With Boltzmann equation in PET-OMat, on a structure that the potential relaxed and DFT didn't, we obtain for dysprosium(III) oxide (Dy2O3) [P-3m1] (temperature: 300) an isotropic average of the lattice thermal conductivity κ_l at 300 K from MLP-based BTE calculations of 4.18 W/m-K, a maximum directional lattice thermal conductivity κ_lat at T = 300 K (BTE with MLIP force constants) of 4.20 W/m-K, a smallest principal value of the MLIP-based BTE lattice thermal conductivity tensor at 300 K of 4.16 W/m-K, a κ_L,max/κ_L,min at 300 K (MLIP, BTE) of 1.01, a direction-averaged LTC in the isotopically pure limit at 300 K (MLP-based phonon BTE) of 4.19 W/m-K and an average phonon broadening relative to mode frequency at 300 K from the BTE with a machine-learning force field of 4.00 %. With Boltzmann equation in PET-MAD, on a structure that the potential relaxed and DFT didn't, we obtain for AlLaSrGeO6 [F-43m] (temperature: 300) an isotropic average of the lattice thermal conductivity κ_l at 300 K from MLP-based BTE calculations of 7.44 W/m-K, a maximum directional lattice thermal conductivity κ_lat at T = 300 K (BTE with MLIP force constants) of 7.44 W/m-K, a smallest principal value of the MLIP-based BTE lattice thermal conductivity tensor at 300 K of 7.44 W/m-K, a κ_L,max/κ_L,min at 300 K (MLIP, BTE) of 1.00, a direction-averaged LTC in the isotopically pure limit at 300 K (MLP-based phonon BTE) of 7.47 W/m-K and an average phonon broadening relative to mode frequency at 300 K from the BTE with a machine-learning force field of 2.43 %.